DFT results

[r2SCAN+rVV10] Sc2SbNSe3 (space group P-3m1, no. 164): total magnetic moment = 0.00 μB/formula unit
[PBEsol] thorium gallium germanide ThGaGe (space group P-6m2, no. 187): total magnetic moment = 0.00 μB/formula unit
[HSE06] CoPdNi2 (space group R3m): total magnetic moment = 3.82 μB/formula unit
[r²SCAN] lithium strontium aluminum nitride LiSrAl3N4 (space group P-1, no. 2): total magnetic moment = 0.00 μB/formula unit
[r2SCAN+U] CuMoO2 (space group R-3m): total magnetic moment = 0.00 μB/formula unit
[revTPSS] PdFe (space group R-3m): total magnetic moment = 3.19 μB/formula unit
[HSE06] intermetallic Hf5Ir4Co (space group P4/mmm, no. 123) (remark: not the ground state): total magnetic moment = 1.79 μB/formula unit
[r²SCAN] MnCo2PdN (space group P42/mmc): total magnetic moment = 7.48 μB/formula unit
[HSEsol] SrFe12O19 (space group P63/mmc): total magnetic moment = 20.00 μB/formula unit
[r²SCAN] Mn5C2 (space group C2/c): total magnetic moment = 1.27 μB/formula unit
[r²SCAN] magnesium phosphide MgP4 (space group P2_1/c, no. 14): total magnetic moment = 0.00 μB/formula unit
[r2SCAN+U] Cu2O5S (space group P4_32_12, no. 96): total magnetic moment = 0.00 μB/formula unit